Simulation summary

When ordered Hg0.5Cd0.5Se [Cm, no. 8] is calculated with r2SCAN0, the volume of the unit cell is 459.0 Å³, the number of atoms in the cell is 16 and the volume per atom is 28.69 Å³.
When VMo2Si [Ama2, no. 40] is calculated with r2SCAN meta-GGA, the unit cell volume is 223.0 Å³ and the number of atoms in the cell is 16.
We ran PET-OMat-S (machine-learned potential) on PtNiGe2 [Pmn2_1, no. 31] and found that its unit cell volume (Z = 2) is 123.7 Å³.
We ran r2SCAN meta-GGA on Fe6CoZn [P4/mmm, no. 123] and found that its volume of the conventional unit cell (Z = 1) is 94.80 Å³.
We ran r2SCAN meta-GGA on Nb2TiC3 [C2/m, no. 12] and found that its unit-cell volume is 261.5 Å³ and its number of atoms in the cell is 24.
When Ca2LaYGa4Si4 [C2/m] is calculated with MACE-MPA-0 (machine-learned potential), the volume of the unit cell (Z = 2) is 518.3 Å³.
When calcium nitride fluoride (Ca2NF) [Fd-3m, no. 227] is calculated with PET-MAD-S 1.6 (machine-learned potential), the volume of the unit cell is 985.4 Å³, the number of formula units Z is 16 and the volume per atom is 15.40 Å³.
We ran r2SCAN meta-GGA on Ta2FeSi2 [Immm, no. 71] and found that its conventional cell volume is 140.7 Å³, its number of atoms in the cell is 10 and its volume per atom is 14.07 Å³.
When calcium hydride (CaH2) [P4_2/mnm, no. 136] is calculated with PET-MAD-S 1.6 (machine-learned potential), the unit cell volume is 94.28 Å³ and the number of formula units Z is 2.
We ran r2SCAN meta-GGA on TaNb2Ge2 [P4/mbm] and found that its unit cell volume (10 atoms) is 166.2 Å³.
We ran LAK on RuPtAgAl [F-43m] (remark: doubtful: the run may have ended in a false, metastable or unconverged electronic or spin state) and found that its volume of the unit cell is 253.5 Å³ and its number of formula units Z is 4.
When Ba2Cu2SSe2 [P-1, no. 2] is calculated with DFT (PBEsol) (remark: doubtful: it relaxed to a cell whose proportions differ from the given one's by over 8%), the volume of the conventional unit cell is 165.7 Å³ and the number of formula units Z is 1.
We ran TPSS on NbTiZnIn [P4mm] and found that its volume of the conventional unit cell is 68.73 Å³ and its number of formula units Z is 1.
When MgZnO2 [C2/m, no. 12] is calculated with DFT (PBEsol), the volume of the conventional unit cell is 152.5 Å³ and the number of formula units Z is 4.
When PbGe3Se6 [Pm, no. 6] is calculated with rev-vdW-DF2 (remark: doubtful: it relaxed to a cell whose proportions differ from the given one's by over 8%), the unit cell volume (10 atoms) is 239.3 Å³.
When TaReSi3 [P4/nmm, no. 129] is calculated with r2SCAN meta-GGA, the unit cell volume (Z = 2) is 139.1 Å³.
We ran r2SCAN meta-GGA on KLiSeO3 [Cc, no. 9] and found that its cell volume V (24 atoms) is 409.9 Å³ and its volume per atom is 17.08 Å³.
We ran SOGGA on RbTlIn2Se2 [P-1, no. 2] and found that its volume of the conventional unit cell (12 atoms) is 355.7 Å³.
When Mo2Co [I4/mcm, no. 140] is calculated with rVV10, the volume of the conventional unit cell is 172.4 Å³ and the number of atoms in the cell is 12.
We ran PET-OMAD-S (machine-learned potential) on Mo6PtRh [Pm-3, no. 200] and found that its unit cell volume (8 atoms) is 120.6 Å³.
We ran PET-OMAD-S (machine-learned potential) on Sn3STe2 [P-3m1, no. 164] and found that its unit cell volume (Z = 1) is 169.8 Å³.
When ScCo2Si2 [I4/mmm, no. 139] is calculated with r2SCAN meta-GGA, the unit cell volume (10 atoms) is 133.9 Å³ and the volume per atom is 13.39 Å³.
We ran HSE06 hybrid DFT on B3AlP3Sb [Cm, no. 8] and found that its volume of the conventional unit cell (Z = 2) is 242.5 Å³.
When chalcopyrite magnesium silicon arsenide is calculated with PBE+D3, the cell volume (Z = 4) is 374.6 Å³ and the volume per atom is 23.41 Å³.
When HfTa7V7WO40 [Cm] is calculated with r2SCANh, the volume of the unit cell is 1837 Å³ and the number of atoms in the cell is 112.
When W2CSe2 [R-3m, no. 166] is calculated with rVV10, the cell volume V (hexagonal axes, 15 atoms) is 263.1 Å³.
We ran rev-vdW-DF2 on Al3B5N8 [Pmm2] and found that its volume of the conventional unit cell (16 atoms) is 171.7 Å³.
We ran DFT (PBEsol) on InAlO3 [Imma, no. 74] and found that its unit cell volume (Z = 4) is 199.7 Å³.
We ran rev-vdW-DF2 on PbSc4Te7 [P-3m1, no. 164] and found that its cell volume is 367.2 Å³ and its number of formula units Z is 1.
When alpha-sodium molybdate is calculated with r2SCAN meta-GGA, the conventional cell volume (56 atoms) is 745.4 Å³.
We ran r2SCAN meta-GGA on CuNi3O6 [P-1] and found that its volume of the unit cell is 102.0 Å³ and its number of formula units Z is 1.
We ran PET-OMAD-S (machine-learned potential) on ordered Cd0.75Hg0.25Te [P-43m, no. 215] and found that its volume of the unit cell (8 atoms) is 274.8 Å³.